DFT results

trigonal BaLuO6Br (P312)
functional: GGA-PBEsol
unit-cell volume: 139.1 Å³
number of formula units Z: 1

TiC (I4/mmm)
functional: SevenNet-0 (machine-learned potential)
unit cell volume: 40.74 Å³
number of formula units Z: 2
volume per atom: 10.18 Å³